Within r2SCAN+rVV10, Ag3NbS4 (space group P-43n) is found to have a cell volume (Z = 2) of 347.5 Å³. AlAs3Ga3P (space group No. 38) was studied in DFT-LDA, where its cell volume equals 345.5 Å³ and its number of formula units Z equals 2. Within r2SCAN+rVV10, SiTe4Zn2 (space group No. 82) is found to have a cell volume of 406.8 Å³ and a number of formula units Z of 2. Within AM05, Cu3In2Sn2 (space group No. 12) (remark: doubtful) is found to have a cell volume (Z = 2) of 265.3 Å³. Sr2Cu3O5 (space group Immm) was studied in GGA-PBEsol, where its cell volume equals 244.9 Å³, its number of atoms in the cell equals 20 and its volume per atom equals 12.25 Å³. Within r²SCAN, MoAs2S (space group P-1) is found to have a cell volume of 329.4 Å³ and a number of formula units Z of 4. Within HSE, CrRh2 (space group Cmcm) is found to have a cell volume (12 atoms) of 151.8 Å³. Within PET-OMat-S (machine-learned potential), Ga2Ru3Sb2 (space group No. 12) is found to have a cell volume (14 atoms) of 268.0 Å³. Be4S4Sn (space group No. 8) was studied in r2SCAN+rVV10, where its cell volume (144 atoms) equals 2277 Å³. AsCoS (space group No. 198) was studied in GGA-PBEsol, where its cell volume equals 166.9 Å³ and its number of atoms in the cell equals 12. Within r2SCAN+D4, Ti2PTe2 (space group R-3m) is found to have a cell volume (hexagonal axes, 15 atoms) of 334.9 Å³. AuInO4Zn2 (space group No. 194) was studied in r²SCAN, where its cell volume equals 211.4 Å³ and its number of formula units Z equals 2.